First-principles data

formula & symmetry & functional & result \\
\hline
LuSb2O4I & P4/mmm & r²SCAN & Sb–O nearest-neighbor distance 2.16 Å; Lu–O nearest-neighbor distance 2.33 Å; Sb–I nearest-neighbor distance 3.56 Å \\
Sr3LaFe2O8 & Amm2 & r2SCAN+U & Fe–O nearest-neighbor distance 1.88 Å; La–O nearest-neighbor distance 2.31 Å; Sr–O nearest-neighbor distance 2.43 Å \\
Zn$_4$InAs$_3$ & No. 166 & r²SCAN & Zn–As nearest-neighbor distance 2.46 Å; In–As nearest-neighbor distance 3.25 Å \\
Y$_3$Mg$_3$AuZn$_2$ & No. 189 & r²SCAN & Mg–Au nearest-neighbor distance 2.78 Å; Mg–Zn nearest-neighbor distance 2.89 Å; Y–Zn nearest-neighbor distance 3.09 Å \\
MgNiPtIn & No. 216 & r²SCAN & Mg–Ni nearest-neighbor distance 2.73 Å; Mg–Pt nearest-neighbor distance 2.73 Å; Ni–In nearest-neighbor distance 2.73 Å \\
Hf$_4$AlGe & No. 97 & r²SCAN & Al–Ge nearest-neighbor distance 2.63 Å; Hf–Al nearest-neighbor distance 2.86 Å \\
NbIBr$_3$ & No. 71 & r2SCAN+rVV10 & Nb–Br nearest-neighbor distance 2.47 Å; Nb–I nearest-neighbor distance 2.91 Å \\
KHgAs & No. 194 & r2SCAN+rVV10 & Hg–As nearest-neighbor distance 2.62 Å; K–As nearest-neighbor distance 3.58 Å \\
Co$_5$Ga$_4$Ge & No. 123 & r²SCAN & Co–Ga nearest-neighbor distance 2.47 Å; Co–Ge nearest-neighbor distance 2.47 Å \\
CsBiCuBr6 & P1 & r2SCAN+rVV10 & Cu–Br nearest-neighbor distance 2.43 Å; Bi–Br nearest-neighbor distance 2.72 Å; Cs–Br nearest-neighbor distance 3.72 Å \\
ScHf$_5$Co$_6$ & No. 71 & r²SCAN & Hf–Co nearest-neighbor distance 2.72 Å; Sc–Co nearest-neighbor distance 2.76 Å \\
KMoO(PO4)Cl & P4/nmm & r2SCAN+U & P–O nearest-neighbor distance 1.54 Å; Mo–O nearest-neighbor distance 1.66 Å; Mo–Cl nearest-neighbor distance 2.61 Å; K–O nearest-neighbor distance 2.99 Å \\